Simulation summary

r2SCAN+D3(BJ)-ATM run on AgZn₂I₅ (P1) finished: volume of the conventional unit cell (8 atoms) = 291.8 Å³, volume per atom = 36.48 Å³
PBEsol run on Ti2MoCo6Al3 (P4/mmm) finished: volume of the unit cell (12 atoms) = 143.3 Å³
MACE-MPA-0 (machine-learned potential) run on CaMnSi (P4/nmm) finished: unit-cell volume (Z = 2) = 119.7 Å³, volume per atom = 19.95 Å³
SCAN run on xenotime YbPO₄ finished: cell volume (Z = 4) = 274.8 Å³
r2SCAN+rVV10 run on MoTe₄Br (P1̄) finished: unit cell volume (12 atoms) = 366.5 Å³
AM05 run on In₂GaAlN₄ (Cm) finished: volume of the conventional unit cell = 210.3 Å³, number of formula units Z = 2
PBE run on MnSiB (Cmcm) finished: volume of the conventional unit cell = 115.4 Å³, number of atoms in the cell = 12
Tersoff (force field) run on Ge finished: volume of the unit cell = 181.0 Å³, number of atoms in the cell = 8
r2SCANh run on Ag₃₁SbO₁₆N₁₆S₈ (P1) finished: unit cell volume = 1086 Å³, number of formula units Z = 1, volume per atom = 15.08 Å³
MACE-MPA-0 (machine-learned potential) run on wurtzite-derived Mg₂PN₃ finished: unit cell volume (Z = 4) = 265.1 Å³
MACE-MPA-0 (machine-learned potential) run on Pu (P2₁/m) (remark: doubtful: it relaxed to a cell whose proportions differ from the given one's by over 8%) finished: unit cell volume (16 atoms) = 286.0 Å³
LDA run on tetragonal CsO₂ finished: cell volume V (Z = 2) = 125.1 Å³